First-principles data

YNi3P3 (I4/mmm) by DFT (r2SCAN) => unit cell volume 405.7 Å³, number of atoms in the cell 28, volume per atom 14.49 Å³
Ga₂Al₂InN₃As₂ (Cm) by DFT-PBEsol => unit cell volume (Z = 2) 315.9 Å³